First-principles data

## orthorhombic SrCaGe (space group Pnma, no. 62)
r²SCAN results
unit cell volume: 366.2 Å³
number of formula units Z: 4

## rhombohedral PdTiS2 (space group R-3m, no. 166)
r²SCAN results
unit cell volume (hexagonal axes): 219.6 Å³
number of atoms in the cell: 12
volume per atom: 18.30 Å³

## hexagonal ErSi2 (space group P6/mmm, no. 191)
BLYP results
unit cell volume (Z = 1): 59.61 Å³
volume per atom: 19.87 Å³

## rhombohedral VCo2Ni (space group R-3m, no. 166)
SevenNet-0 (machine-learned potential) results
unit cell volume (hexagonal axes, Z = 9): 394.1 Å³

## tetragonal Ba3ZrTi2O9 (space group P4/mmm, no. 123)
rigid-ion Morse (force field) results
unit cell volume: 203.0 Å³
number of formula units Z: 1

## monoclinic MnTi2Cl6 (space group C2/m, no. 12)
r²SCAN+U+rVV10 results
cell volume: 412.0 Å³
number of atoms in the cell: 18

## monoclinic Pd8SnPb3Ge4 (space group Cm, no. 8)
DFT-LDA results
cell volume V (32 atoms): 563.3 Å³

## Ag3VSe4 (space group P-42m)
SevenNet-l3i5 (machine-learned potential) results
unit cell volume: 210.2 Å³
number of formula units Z: 1